Simulation summary

* ordered PdNiGe0.5Si1.5 (Pm): MACE-MPA-0 (machine-learned potential) conventional cell volume (8 atoms) 110.0 Å³
* Ga4CN2O (I-42m): BEEF-vdW conventional cell volume (16 atoms) 197.0 Å³
* BiScO3 (bismuth scandate) (R3c): SevenNet-l3i5 (machine-learned potential) conventional cell volume (hexagonal axes, 30 atoms) 420.6 Å³
* ordered Cd0.75Zn0.25Se0.25Te0.75 (R3m): SevenNet-0 (machine-learned potential) conventional cell volume (hexagonal axes) 790.7 Å³, number of atoms in the cell 24
* Hg4SrAs2 (R-3m): PET-OMAD-S (machine-learned potential) conventional cell volume (hexagonal axes) 506.8 Å³, number of formula units Z 3
* RbKBa2Br6 (R3): r2SCAN+rVV10 conventional cell volume (hexagonal axes, 30 atoms) 1274 Å³
* Li6Sr2Mg (P-3m1): DFT-r2SCAN conventional cell volume 260.0 Å³, number of formula units Z 1, volume per atom 28.89 Å³
* CdHgZn5Te7 (R3m): Stillinger-Weber (force field) conventional cell volume (hexagonal axes) 1254 Å³, number of atoms in the cell 42, volume per atom 29.85 Å³
* CuZn2GaTe4 (I-42m): DFT-r2SCAN conventional cell volume (16 atoms) 447.0 Å³
* FeCo (Pm-3m): DFT-PBEsol conventional cell volume 21.89 Å³, number of atoms in the cell 2
* TlSe-type InGaTe2 (I4/mcm): r2SCAN+rVV10 conventional cell volume 477.0 Å³, number of atoms in the cell 16, volume per atom 29.81 Å³
* ZnSnF6 (zinc hexafluorostannate) (P312): PET-MAD-S 1.6 (machine-learned potential) conventional cell volume (8 atoms) 101.3 Å³, volume per atom 12.66 Å³
* hexagonal La2O2S (P-3m1): optB88-vdW conventional cell volume 100.2 Å³, number of formula units Z 1, volume per atom 20.05 Å³
* ordered Hf0.25Zr0.75N (Pm-3m): DFT-PBEsol conventional cell volume 93.52 Å³, number of atoms in the cell 8
* 1T-SnSe2 (P-3m1): SevenNet-l3i5+D3(BJ) (machine-learned potential) conventional cell volume (Z = 1) 78.60 Å³
* Mo6C5 (C2/m): DFT-PBEsol conventional cell volume 235.2 Å³, number of atoms in the cell 22